Simulation summary

calcium aluminum fluoride (CaAlF5) [C2/c]; r2SCAN meta-GGA; unit cell volume (Z = 4) 319.5 Å³
scandium hafnium nitride (ScHf3N2) [P-3m1]; r2SCAN meta-GGA; unit cell volume (12 atoms) 187.3 Å³
NaBHfO4 [I-4]; HSE06 hybrid DFT; unit cell volume (Z = 2) 192.5 Å³
La2Pt2SbP [P3m1]; DFT (PBEsol); unit cell volume 136.3 Å³; number of formula units Z 1